Simulation summary

At the DFT (PBE) level, hexagonal ZrSiC2 (P63mc) shows a volume of the unit cell of 108.0 Å³, a number of formula units Z of 2 and a volume per atom of 13.50 Å³.